First-principles data

[SevenNet-l3i5 (machine-learned potential)] orthorhombic AuCu5Sn2 [#38]: conventional cell volume = 248.6 Å³, number of formula units Z = 2
[DFT (PBEsol)] SnGe2SiTe5S3 [P1]: unit cell volume = 358.5 Å³, number of formula units Z = 1, volume per atom = 29.88 Å³
[r2SCAN+U] orthorhombic AlBeMnO4 [#62]: volume of the unit cell = 247.8 Å³, number of formula units Z = 4
[hybrid DFT (HSE06)] monoclinic AgNiPd3 [#15]: unit cell volume = 302.1 Å³, number of formula units Z = 4, volume per atom = 15.11 Å³
[PET-MAD-S 1.6 (machine-learned potential)] orthorhombic Ca2Pt2Sn [#71]: unit cell volume (10 atoms) = 227.0 Å³, volume per atom = 22.70 Å³
[EAM (force field)] orthorhombic Au3Cu4 [#69]: volume of the unit cell = 397.5 Å³, number of atoms in the cell = 28
[DFT (PBEsol)] orthorhombic Ga3N5Y2 [#71]: cell volume (20 atoms) = 232.3 Å³, volume per atom = 11.62 Å³
[PET-OMAD-S (machine-learned potential)] Zr2CSn MAX phase [P63/mmc]: unit-cell volume = 140.6 Å³, number of atoms in the cell = 8
[SevenNet-l3i5 (machine-learned potential)] cubic AlAuZn [#216]: cell volume V (Z = 4) = 226.5 Å³
[rVV10] triclinic C4H4GaI3N2 [#2]: unit cell volume (28 atoms) = 535.8 Å³, volume per atom = 19.14 Å³
[DFT (r2SCAN)] tetragonal Al4Ga3InSr2 [#115]: unit cell volume = 222.0 Å³, number of formula units Z = 1
[DFT (PBEsol)] rhombohedral Ag2LaLi [#166]: unit cell volume (hexagonal axes) = 268.6 Å³, number of formula units Z = 3
[DFT (PBEsol)] cubic CaMgO8Pt6 [#200]: unit cell volume = 189.4 Å³, number of atoms in the cell = 16
[DFT (PBEsol)] tetragonal Co2CuSn [#123]: unit cell volume (Z = 1) = 50.57 Å³
[GFN1-xTB (tight binding)] monoclinic CGe4Si3 [#6] (remark: doubtful: it relaxed to a cell whose proportions differ from the given one's by over 8%): conventional cell volume = 163.7 Å³, number of formula units Z = 1
[DFT (PBE)] Cs2MnSe2 [Ibam]: volume of the unit cell = 744.4 Å³, number of formula units Z = 4